Computed values

Formula	Symmetry	System	Theory	Frequency below which heat is carried in 100 nm grains (50%) [cm-1]	Frequency below which heat is carried in 100 nm grains (90%) [cm-1]
ordered Sr0.25Ca0.75Te	Cmmm	at 600 K	r2SCAN+rVV10	57	97
γ′-V2O5	Pnma	at 300 K	DFT (r2SCAN)	68	341
InSe3	P1	at 600 K	r2SCAN+rVV10	29	77
Mg2ZnSe2S	Cmc21	at 600 K	DFT (r2SCAN)	55	114
fergusonite-type NdTaO4	-	at 600 K	DFT (r2SCAN)	84	427
MnCrGeO6	P42nm	at 300 K	r2SCAN+U	148	307
ZrS	P4/nmm	at 300 K	DFT (r2SCAN)	93	241
Sc3AlO6	R-3	at 600 K	DFT (r2SCAN)	128	282
BaCaGa4O8	Imm2	at 300 K	DFT (r2SCAN)	60	249
CuScS2	P3m1	at 300 K	DFT (r2SCAN)	65	196
NdCrOSe2	C2/m	at 300 K	DFT (r2SCAN)	83	162
wurtzite-stannite Cu2MnGeS4	-	at 300 K	DFT (r2SCAN)	49	114
Sr3MgIrO6	R-3c	at 300 K	DFT (r2SCAN)	79	261
Mn2ZrSnO6	R3	at 600 K	r2SCAN+U	80	238
BaSrZnS3	Pnma	at 300 K	r2SCAN+rVV10	58	130
PdPtF6	P21/c	at 300 K	DFT (r2SCAN)	56	113
CaAl2Se2S2	Cccm	at 300 K	DFT (r2SCAN)	72	390
Cs2CdTe2	Ibam	at 300 K	r2SCAN+rVV10	24	61
K2MnNb6Cl18	R-3	at 300 K	r2SCAN+U	31	154
MnThSe3	Cmcm	at 300 K	DFT (r2SCAN)	49	153
ZnGa2SeS3	P1	at 300 K	DFT (r2SCAN)	59	96
Cr4SiSe8	F-43m	at 300 K	DFT (r2SCAN)	50	115
CoPS	Pbca	at 300 K	DFT (r2SCAN)	166	272
AgMnSnS4	Imma	at 600 K	DFT (r2SCAN)	41	210